Ca8RhAu2 (C2/m) / DFT (r2SCAN) / formation energy: -0.42 eV/atom